We ran DFT (r2SCAN) on Co2Pd (space group #139) and found that its total magnetic moment per atom is 1.4 μB per atom.

When CuAl3O5 (space group P63/mmc) is calculated with DFT (r2SCAN), the total magnetic moment per atom is 0.0 μB per atom.

We ran HSEsol on FeRh4Ge3 (space group #123) (lattice parameters set to FeCo4Ge3 values) and found that its total magnetic moment per atom is 0.5 μB per atom.

When NbO2 (space group #61) is calculated with DFT (r2SCAN), the total magnetic moment per atom is 0.0 μB per atom.

When Co2Au2InSb (space group #187) is calculated with rMGGAC, the total magnetic moment per atom is 0.3 μB per atom.

We ran DFT (r2SCAN) on B27 HfB and found that its total magnetic moment per atom is 0.0 μB per atom.

We ran r2SCAN+U on AgNi(SO4)2 (space group #12) and found that its total magnetic moment per atom is 0.0 μB per atom.

When MnFe5Co6 (space group #65) is calculated with hybrid DFT (HSE06), the total magnetic moment per atom is 2.4 μB per atom.

When Ba3FeS5 (space group #62) is calculated with r2SCAN+rVV10, the total magnetic moment per atom is 0.4 μB per atom.

We ran mBEEF on MnNi5Ga4 (space group #123) and found that its total magnetic moment per atom is 0.5 μB per atom.

When Fe2RuIr9 (space group #123) is calculated with DFT (r2SCAN), the total magnetic moment per atom is 0.0 μB per atom.

When BaNiPuO6 (space group #15) is calculated with r2SCAN+U, the total magnetic moment per atom is 0.0 μB per atom.

When Mg4Mo2O9 (space group #15) is calculated with DFT (r2SCAN), the total magnetic moment per atom is 0.1 μB per atom.

When FePO4 (space group #33) is calculated with r2SCAN+U, the total magnetic moment per atom is 0.0 μB per atom.

When FeCoNi2 (space group #123) is calculated with DFT (r2SCAN), the total magnetic moment per atom is 1.5 μB per atom.

We ran DFT (r2SCAN) on KNa4Pt7Cu3 (space group #12) and found that its total magnetic moment per atom is 0.0 μB per atom.

When LaCo12B6 (space group #166) is calculated with DFT (r2SCAN), the total magnetic moment per atom is 0.5 μB per atom. When it is measured, the saturation moment per atom is 0.285 μB (5 K, at 5 T).

When NiMn2Cl6 (space group #12) is calculated with r2SCAN+U+rVV10, the total magnetic moment per atom is 0.0 μB per atom.

We ran BLYP on MgFeCl6 (space group #148) and found that its total magnetic moment per atom is 0.5 μB per atom.

We ran DFT (r2SCAN) on CuSeO4·H2O (space group #2) and found that its total magnetic moment per atom is 0.0 μB per atom.

We ran DFT (r2SCAN) on Cu17Mg7O24 (space group #25) and found that its total magnetic moment per atom is 0.0 μB per atom.

When Sr2LaTaO6 (space group #1) is calculated with DFT (r2SCAN), the total magnetic moment per atom is 0.0 μB per atom.

When Sc3CoIr2 (space group #164) is calculated with DFT (r2SCAN), the total magnetic moment per atom is 0.0 μB per atom.

We ran revTPSS on LaCoGe (space group #129) (remark: the magnetic order is undecided) and found that its total magnetic moment per atom is 0.1 μB per atom.